Simulation summary

crystal; space group; method; remark; result
CuGe2Si4As3; No. 44; HSE06; -; "volume of the unit cell 419.8 Å³; number of atoms in the cell 20"
InAl3P4; No. 115; MACE-MPA-0 (machine-learned potential); -; "volume of the unit cell 176.5 Å³; number of formula units Z 1"
Ge2SSe; I41/amd; r2SCAN; -; "volume of the unit cell 334.6 Å³; number of formula units Z 4"
WCrGa8; No. 12; PBE; -; "volume of the unit cell (Z = 2) 317.3 Å³; volume per atom 15.87 Å³"
SbSeCl; No. 160; PET-OMAD-S+D3(BJ) (machine-learned potential); -; volume of the unit cell (hexagonal axes, 9 atoms) 235.8 Å³
W2GeSiO8; Cmmm; MACE-MPA-0 (machine-learned potential); -; "volume of the unit cell 252.8 Å³; number of formula units Z 2"
K2CdGeSe3S; Cm; PBEsol; -; volume of the unit cell (16 atoms) 418.7 Å³
Pt8Li; No. 139; PBEsol; -; "volume of the unit cell (18 atoms) 262.4 Å³; volume per atom 14.58 Å³"
Na2Li2IrO4; No. 12; PBEsol; -; volume of the unit cell (Z = 2) 201.0 Å³
FePtNi; No. 1; PBE; -; volume of the unit cell (Z = 2) 78.24 Å³
LuNiSiN; No. 129; PET-OMAD-S (machine-learned potential); -; "volume of the unit cell (Z = 2) 102.5 Å³; volume per atom 12.81 Å³"
Rb2PdSe2; Immm; r2SCAN; -; "volume of the unit cell 296.5 Å³; number of atoms in the cell 10; volume per atom 29.65 Å³"
SrLaGe4; No. 119; r2SCAN; -; volume of the unit cell (12 atoms) 296.8 Å³
Ca5Bi6NiO12Cl6; No. 6; r2SCAN+rVV10; -; "volume of the unit cell (Z = 1) 544.2 Å³; volume per atom 18.14 Å³"
ZrNbP; No. 62; r2SCAN; -; "volume of the unit cell 205.2 Å³; number of formula units Z 4; volume per atom 17.10 Å³"
Mg4Ag3Ge; No. 166; rMS-RPBEl; -; "volume of the unit cell (hexagonal axes) 446.9 Å³; number of atoms in the cell 24"
Bi2ZrO5; No. 14; r2SCAN+rVV10; -; "volume of the unit cell (Z = 4) 438.1 Å³; volume per atom 13.69 Å³"
Cu6CoNi; No. 187; MACE-MPA-0 (machine-learned potential); -; "volume of the unit cell 93.50 Å³; number of atoms in the cell 8"
CaGaC; No. 129; SevenNet-l3i5 (machine-learned potential); -; "volume of the unit cell 108.7 Å³; number of atoms in the cell 6"
Mn3RuOs; No. 44; r2SCAN; -; volume of the unit cell (10 atoms) 134.4 Å³
NaTaN2; I-42d; PET-MAD-S 1.6 (machine-learned potential); -; "volume of the unit cell 252.4 Å³; number of atoms in the cell 16"
TiMo2B6; No. 166; SevenNet-l3i5 (machine-learned potential); -; "volume of the unit cell (hexagonal axes) 235.4 Å³; number of atoms in the cell 27"
PH3; Ama2; rev-vdW-DF2; doubtful; "volume of the unit cell 222.2 Å³; number of atoms in the cell 16; volume per atom 13.89 Å³"
LuZr; No. 8; PET-OMat-S (machine-learned potential); -; "volume of the unit cell 415.0 Å³; number of atoms in the cell 16"
USeAs; No. 129; r2SCAN; -; "volume of the unit cell 139.0 Å³; number of formula units Z 2"
Cs2PtTeO6; No. 164; HSE06; -; "volume of the unit cell 198.3 Å³; number of formula units Z 1"
K3IrB; No. 129; r2SCAN; -; "volume of the unit cell (10 atoms) 414.3 Å³; volume per atom 41.43 Å³"
GaAl2N3; P63mc; SevenNet-l3i5 (machine-learned potential); -; "volume of the unit cell 131.8 Å³; number of atoms in the cell 12"
ScNi4Ga; No. 65; BEEF-vdW; -; "volume of the unit cell 163.4 Å³; number of atoms in the cell 12"
Ta2B; Pbcn; PET-OMat-S (machine-learned potential); -; "volume of the unit cell 178.8 Å³; number of atoms in the cell 12; volume per atom 14.90 Å³"
SnSiO4; No. 141; rigid-ion Morse (force field); -; volume of the unit cell (24 atoms) 258.0 Å³
BiTh3Te2; P4/mmm; r2SCAN+rVV10; -; "volume of the unit cell 174.4 Å³; number of atoms in the cell 6; volume per atom 29.07 Å³"